DFT results

zirconium titanate (space group P2/c), oxygen 1s core state, reference: IrO2, in space group 136 by r2SCAN -> core-level-to-VBM binding energy difference 527.70 eV, core-level shift (CLS) -2.30 eV, initial-state shift -3.56 eV, final-state screening contribution to the chemical shift 1.26 eV
In$_3$CoLu$_8$ (space group P6$_3$mc) by r2SCAN -> Bader partial charge averaged over Lu sites 1.19 e, Bader partial charge averaged over Co sites -2.87 e, Bader partial charge averaged over In sites -2.22 e